DFT results

1. orthorhombic Bi2CoO6 (Pnnm): r²SCAN+U states at Fermi level with spin-orbit coupling 0.26 per eV per atom
2. hexagonal FePt5 (P-62m): r²SCAN states at Fermi level with spin-orbit coupling 0.71 per eV per atom, cohesive energy with spin-orbit coupling 5.19 eV/atom
3. orthorhombic CuAu8In2 (Immm): r²SCAN states at Fermi level with spin-orbit coupling 0.33 per eV per atom
4. orthorhombic InGa2Sn (Cmcm): r²SCAN states at Fermi level with spin-orbit coupling 0.40 per eV per atom
5. MgTaCoRu (F-43m): r²SCAN states at Fermi level with spin-orbit coupling 0.17 per eV per atom, cohesive energy with spin-orbit coupling 5.23 eV/atom
6. monoclinic Rh2Pd4Pt5 (C2/m): r²SCAN states at Fermi level with spin-orbit coupling 1.22 per eV per atom
7. tetragonal BaCu4SbAs2 (P4/mmm): r²SCAN states at Fermi level with spin-orbit coupling 0.35 per eV per atom
8. Y2ScSb2 (P4/mbm): r²SCAN+rVV10 states at Fermi level with spin-orbit coupling 0.55 per eV per atom
9. rhombohedral Sc4HfN4 (R-3m): r²SCAN states at Fermi level with spin-orbit coupling 0.36 per eV per atom, cohesive energy with spin-orbit coupling 6.49 eV/atom
10. Y3AuAl3Sn2 (P-62m): r²SCAN states at Fermi level with spin-orbit coupling 0.45 per eV per atom
11. tetragonal Ti5WAl4 (P4/mmm): r²SCAN states at Fermi level with spin-orbit coupling 0.53 per eV per atom, cohesive energy with spin-orbit coupling 4.83 eV/atom
12. Mg2IrPt (P4/mmm): r²SCAN states at Fermi level with spin-orbit coupling 0.42 per eV per atom, cohesive energy with spin-orbit coupling 4.32 eV/atom